DFT results

BEEF-vdW gives La10CuAu (I4/mmm) a cell volume of 808.0 Å³ and a number of formula units Z of 2.

r²SCAN+rVV10 predicts that tetragonal Fe6ZnGe (P4/mmm) has a unit cell volume of 95.11 Å³ and a number of formula units Z of 1.

PBEsol gives LaSc2In2N5 (C2/m) a unit-cell volume (20 atoms) of 262.2 Å³.

rev-vdW-DF2 gives AlB2-type titanium diboride a volume of the conventional unit cell of 25.49 Å³ and a number of formula units Z of 1.

LDA predicts that Tl4Bi3Sb (I4/mmm) has a unit cell volume of 455.4 Å³, a number of formula units Z of 2 and a volume per atom of 28.46 Å³.

PBE+D3(BJ) gives orthorhombic SbNbCl4I4 (Imm2) a cell volume of 636.4 Å³ and a number of formula units Z of 2.

r²SCAN predicts that tetragonal Sr2TiMoO6 (P4/mmm) has a cell volume of 122.2 Å³ and a number of atoms in the cell of 10.

r²SCAN gives trigonal BaLaAu2Zn2 (P-3m1) a conventional cell volume of 154.0 Å³ and a number of formula units Z of 1.

r²SCAN gives Hf2TiVSi4 (Pmm2) a volume of the unit cell of 126.6 Å³ and a number of formula units Z of 1.

r²SCAN+U predicts that tetragonal Na4Li6Cr5F24 (I4_1/a) has a unit cell volume of 1685 Å³, a number of formula units Z of 4 and a volume per atom of 10.80 Å³.

r²SCAN predicts that orthorhombic RaYMn2O5 (P222_1) has a volume of the conventional unit cell of 247.0 Å³ and a number of atoms in the cell of 18.

r²SCAN gives rhombohedral SrHgO2 (R-3m) a unit cell volume (hexagonal axes) of 244.9 Å³ and a number of atoms in the cell of 12.

HSE06 gives monoclinic BaScAuTe3 (P2_1/m) a unit cell volume of 374.1 Å³ and a number of formula units Z of 2.

optB88-vdW predicts that orthorhombic CaLu3Se4 (Cmmm) has a unit-cell volume (16 atoms) of 367.7 Å³ and a volume per atom of 22.98 Å³.

PBE predicts that TaSiCSn (Pmm2) has a cell volume V (Z = 1) of 68.32 Å³.

MACE-MPA-0 (machine-learned potential) gives Ni5PdGe3 (Amm2) (remark: doubtful: it relaxed to a cell whose proportions differ from the given one's by over 8%) a volume of the unit cell (Z = 2) of 231.1 Å³ and a volume per atom of 12.84 Å³.

PBEsol predicts that monoclinic Mg6Se4TeS (Cm) has a cell volume V of 638.0 Å³, a number of atoms in the cell of 24 and a volume per atom of 26.58 Å³.

r²SCAN+rVV10 gives orthorhombic BaLaAuTe2Se (Cmcm) a conventional cell volume (24 atoms) of 753.4 Å³ and a volume per atom of 31.39 Å³.

MS-B86bl predicts that rhombohedral CsLaSeTe (R3m) has a unit cell volume (hexagonal axes, Z = 3) of 493.8 Å³.

r²SCAN predicts that tetragonal Pd4Cu3Al2 (I4/mmm) has a unit-cell volume (18 atoms) of 240.3 Å³.

PBE predicts that Cu3Au-type TaIr3 has a unit-cell volume (Z = 1) of 60.43 Å³ and a volume per atom of 15.11 Å³.

r²SCAN+rVV10 predicts that cubic magnesium sulfide (F-43m) has a unit cell volume (Z = 4) of 179.3 Å³.

r²SCAN predicts that W2TaSi6 (Fmmm) has a volume of the unit cell (36 atoms) of 495.2 Å³.

r²SCAN predicts that cubic NiOsSi (F-43m) has a unit cell volume (Z = 4) of 162.4 Å³.